First-principles data

With r²SCAN, we obtain for Pd12SrB6 (R-3m) a σ_abs/V for a small spherical nanoparticle in water at λ = 400–700 nm of 19 μm²/μm³ and a σ_abs/V for a small spherical nanoparticle in water at λ = 700–1350 nm of 5.5 μm²/μm³.